Computed values

Q: What does r²SCAN give for AgBaSn3 [I4mm]?
A: The ρλ product along the least favorable axis is 86.2 ×10⁻¹⁶ Ω m².

Task: estimate the r²SCAN result for Mn3Sc2Si [C2].
Answer: ρλ product along the least favorable axis 67.9 ×10⁻¹⁶ Ω m²